First-principles data

Task: estimate the r2SCAN+U result for RbCrReO6 (C2).
Answer: m*h,a 3.2 mₑ and hole effective mass along the b axis 3.8 mₑ

Task: estimate the HSE result for Ba2C2Te (C2/m).
Answer: lowest optical-branch frequency at the BZ center (negative for an imaginary mode) 66.07 cm-1

Q: What does r2SCAN+rVV10 give for RbAc2AlS5 (I4/mcm)?
A: The abs(CQ) for Al is 4.78 MHz, the maximum aluminum nuclear quadrupole resonance (NQR) frequency is 1.43 MHz, the main component Vzz of the EFG tensor at Ac is -13.5 ×10²¹ V/m² and the Ac quadrupolar asymmetry parameter ηQ is 0.56.

Q: What does HSE give for S on O's site in β-Ga2O3 (C2/m) (site 4i at 0.16 0 0.61) (remark: further charges may be stable)?
A: The transition level (+2/0) above Ev is 1.56 eV and the transition level (+2/0) below Ec is 2.65 eV.

Q: What does r²SCAN give for Am2BrF4 (R-3m)?
A: The Am spin moment magnitude (with SOC) is 5.72 μ_B and the total spin magnetic moment with spin-orbit coupling is 12.70 μB per formula unit.

Task: estimate the r2SCAN+rVV10 result for CsNaSe (P4/nmm).
Answer: phonon free energy at 50 K 18 meV/atom, phonon free energy at 100 K 10 meV/atom, phonon free energy at 200 K -20 meV/atom, phonon free energy at 298 K -61 meV/atom, phonon free energy at 600 K -234 meV/atom and phonon free energy at 1000 K -522 meV/atom

Q: What does r²SCAN give for CaMg4Ag5 (P4/mmm)?
A: The L* (CIELAB colour) is 91, the color coordinate a* is -1, the CIE b* is -1 and the CIELAB chroma C* is 1.

Task: estimate the r2SCAN+U result for LiCu2O2 (Pnma).
Answer: distance to the convex hull 0.0 meV/atom and theoretical density 5.50 g/cm3

Q: What does r2SCAN+rVV10 with HSE06 band edges give for CuZn(110) on Nb2O5(100) (B-type pentoxide structure)?
A: The n-type SBH is 0.37 eV.

Task: estimate the r²SCAN result for Ba3Cr2O8 (R-3m) (+2.25% (10-10) biaxial strain, out-of-plane dimension fixed) (remark: doubtful: the gap is so narrow that the bands may be crossed or inverted).
Answer: calculated VBM–CBM gap 0.1 eV

Task: estimate the r2SCAN+rVV10 shifted to the HSE06 gap result for C8H10Cu2F4N4O2 (P21/c).
Answer: direct optical absorption onset E_onset at 1 μm⁻¹ 3.47 eV, calculated excess of the optical onset over the energy gap 0.01 eV, direct optical absorption onset E_onset at 10 μm⁻¹ 5.57 eV, α_dir(589 nm) 0.00 per μm and theoretical maximum power conversion efficiency of a 0.5 μm thick solar cell from direct absorption 1.4 %

Task: estimate the HSE result for SrRu2Ga2 (I4/mmm) (remark: doubtful: it includes the strain energy of another functional's geometry).
Answer: formation energy per atom -0.2 eV atom⁻¹

Q: What does r2SCAN+rVV10 give for C7H6Cl2N2S (P-1)?
A: The distance to the convex hull is 264 meV/atom, the cohesive energy (E_coh) is 4.73 eV atom⁻¹ and the theoretical density is 1.71 g/cm3.

Task: estimate the r²SCAN result for the (011) La3Au4Zn4 surface (Immm) (top layer LaZn, then Au).
Answer: vacuum work function 3.0 eV

Task: estimate the r²SCAN result for SrCu4Au3O12 (Im-3).
Answer: formation energy per atom -0.7 eV atom⁻¹

Q: What does r²SCAN give for a neutral Ti vacancy in SrTiO3 (P4mm) (Ti-rich growth conditions)?
A: The unrelaxed formation energy E_f is 17.66 eV and the change in total magnetic moment is 2 μ_B.

Q: What does r²SCAN give for TaNi3 (Pmmn)?
A: The average DOS within approximately ±0.2 eV of the Fermi level is 0.589 states/eV per atom.

Task: estimate the r²SCAN result for ScIrPdAl (F-43m).
Answer: density of states at the Fermi level 0.46 per eV per atom

Q: What does HSE give for CdZnSe2 (R3m)?
A: The ion-clamped dielectric constant is 6.13, the real part of the refractive index is 2.48, the birefringence magnitude is 0.021, the R (below Eg) is 0.180 and the electronic part of the polarisability (αel) is 15.2 Å³ per formula unit.

Task: estimate the r²SCAN result for Sc3Ag2Zn2 (I4/mmm).
Answer: volume 19 Å3/atom

Q: What does r²SCAN give for PaIrS4 (Cccm)?
A: The calculated minimum vertical gap between the valence and conduction bands is 0.92 eV and the calculated band-gap energy (incl. SOC) is 0.96 eV.

Q: What does r²SCAN give for nordenskiöldine (CaSn(BO3)2) (600 K)?
A: The lattice thermal conductivity κL of an individual 100 nm crystallite along the a axis is 4.8 W m-1 K-1, the b-axis lattice thermal conductivity of a single 100 nm grain is 4.8 W m-1 K-1 and the intragranular κ_lat along the c axis (grain size 100 nm) is 2.6 W m-1 K-1.

Q: What does r2SCAN shifted to the HSE06 gap+SOC give for Tl2UO2S2 (C2/m)?
A: The static index of refraction (electronic only) is 2.51, the ion-clamped dielectric constant is 6.30, the index of refraction at 589 nm is 2.89, the long-wavelength Δn is 0.155, the birefringence value (Δn) at λ = 589 nm is 0.373 and the direct optical absorption onset E_onset at 1 μm⁻¹ is 2.05 eV.

Q: What does r²SCAN give for Am2O2(SO4) (C2/c)?
A: The mean atoms-in-molecules (AIM) charge on Am is 2.14 e, the mean atoms-in-molecules (AIM) charge on S is 4.08 e and the mean atoms-in-molecules (AIM) charge on O is -1.39 e.